## TiCrSn2O8 (Immm)
PET-OMat-S (machine-learned potential) results
conventional cell volume (Z = 2): 274.8 Å³

## Ge2Sb2Te5 (Cm)
MACE-MPA-0 (machine-learned potential) results
conventional cell volume: 584.7 Å³
number of formula units Z: 2
volume per atom: 32.48 Å³

## AuCu3Zn4 (P4/mmm)
r²SCAN+SOC results
conventional cell volume: 106.1 Å³
number of formula units Z: 1

## LiSr2Pb2 (C2/m)
r²SCAN results
conventional cell volume: 646.6 Å³
number of formula units Z: 4

## H4Pb2CuO4Br2 (P4mm)
r²SCAN results
conventional cell volume: 205.5 Å³
number of atoms in the cell: 13

## HfTi2SiO8 (Pm)
GGA-PBEsol results
conventional cell volume: 122.9 Å³
number of atoms in the cell: 12

## AgLiIn2Se4 (I-4)
GGA-PBEsol results
conventional cell volume: 424.6 Å³
number of atoms in the cell: 16

## O3-type NaVS2
PET-OMat-S (machine-learned potential) results
remark: not the ground state
conventional cell volume (hexagonal axes, Z = 3): 219.4 Å³